rhombohedral RuZrNbN₂ (R3m), -3% uniaxial strain along [0001] by r2SCAN -> mean atomic volume 12.3 Å3/atom
CaLaCuAg (F-43m) by r2SCAN -> reflectance trough wavelength 620 nm, reflectance at the dip 35 %
tetragonal Ca₂MgPt₄Sb₃ (P4̄m2) by r2SCAN -> density of states at the Fermi level with spin-orbit coupling 0.42 per eV per atom
monoclinic Ba₂CoInO₅ (P2₁) by r2SCAN+U -> mean atoms-in-molecules (AIM) charge on Ba 1.56 e, mean atoms-in-molecules (AIM) charge on Co 1.55 e, mean atoms-in-molecules (AIM) charge on In 1.84 e, mean atoms-in-molecules (AIM) charge on O -1.30 e